First-principles data

With r2SCAN+U, we obtain for CaMn2F6 [#136] an energy above the ground-state hull of 32 meV per atom and a crystal density of 3.47 g/cm^3. Calculations on RbTlNpBr6 [P-31c] with r2SCAN+rVV10 yield an energy above the ground-state hull of 59 meV per atom, an atomization energy per atom of 3.46 eV/atom and a crystal density of 4.75 g/cm^3. With r2SCAN meta-GGA, we obtain for RaHfSi3O9 [#188] an energy above the ground-state hull of 0.0 meV per atom, an atomization energy per atom of 6.69 eV/atom, a crystal density of 5.17 g/cm^3 and a formation energy with SOC of -3.298 eV/atom. With r2SCAN+U+rVV10, we obtain for Rb2VCl5F [#107] an energy above the ground-state hull of 4 meV per atom and a crystal density of 3.03 g/cm^3. With r2SCAN meta-GGA, we obtain for Ac3CuGa2O9 [#164] an energy above the ground-state hull of 26 meV per atom, an atomization energy per atom of 5.76 eV/atom, a crystal density of 9.31 g/cm^3 and a formation energy with SOC of -2.703 eV/atom. Calculations on C15H10O2 [#2] with r2SCAN+rVV10 yield an energy above the ground-state hull of 223 meV per atom, an atomization energy per atom of 5.45 eV/atom and a crystal density of 1.47 g/cm^3. Calculations on Sr3SbCl3 [#221] with r2SCAN+rVV10 yield an energy above the ground-state hull of 107 meV per atom, an atomization energy per atom of 4.05 eV/atom, a crystal density of 3.34 g/cm^3 and a formation energy with SOC of -2.260 eV/atom. Calculations on C7H13CoN6 [#11] with r2SCAN+rVV10 yield an energy above the ground-state hull of 139 meV per atom, an atomization energy per atom of 4.48 eV/atom and a crystal density of 1.55 g/cm^3. Calculations on Rb3Hg2NiF9 [#164] with r2SCAN+U yield an energy above the ground-state hull of 5 meV per atom, a crystal density of 5.88 g/cm^3 and a formation energy with SOC of -2.331 eV/atom. With r2SCAN meta-GGA, we obtain for Tl2U3HfO12 [#166] an energy above the ground-state hull of 55 meV per atom, an atomization energy per atom of 6.32 eV/atom, a crystal density of 7.32 g/cm^3 and a formation energy with SOC of -2.950 eV/atom. Calculations on RbMgInO3 [#63] with r2SCAN meta-GGA yield an energy above the ground-state hull of 69 meV per atom, an atomization energy per atom of 4.31 eV/atom and a crystal density of 5.13 g/cm^3. Calculations on FeOF [Pnma] with r2SCAN+U yield an energy above the ground-state hull of 19 meV per atom and a crystal density of 4.18 g/cm^3. Measurements on FeOF (rutile, P42/mnm) find a density of 4.53 g/cm³ (directly observed density).